Simulation summary

- tetragonal Hf3ZrO8 in P4/mmm, #123: DFT (PBE) unit cell volume (12 atoms) 132.4 Å³